Simulation summary

formula & symmetry & method & remark & result \\
\hline
Bi2MgHfO6 & R3 & DFT (r2SCAN) & with spin-orbit coupling & energy above the convex hull of competing phases 45 meV per atom \\
AlCl2O6Sr4Y & Pmma, #51 & r2SCAN+rVV10 & - & energy above the convex hull of competing phases 32 meV per atom \\
Be10O7N2 & P3m1 & DFT (r2SCAN) & - & energy above the convex hull of competing phases 44 meV per atom; cohesive energy E_c 6.02 eV per atom \\
Al7In5N7 & P3m1, #156 & DFT (r2SCAN) & - & energy above the convex hull of competing phases 50 meV per atom; electronic density of states at the Fermi level N(E_F) 0.12 per eV per atom \\